## CoPtNi4 (space group Pm)
r2SCAN results
unit cell volume (Z = 1): 69.42 Å³
volume per atom: 11.57 Å³

## 4H-ZnS
Stillinger-Weber (force field) results
unit cell volume (8 atoms): 158.0 Å³

## CuReN2 (space group P-6m2)
r2SCAN results
unit cell volume: 42.72 Å³
number of formula units Z: 1

## KInClBr (space group P4mm)
PBE results
cell volume (4 atoms): 118.9 Å³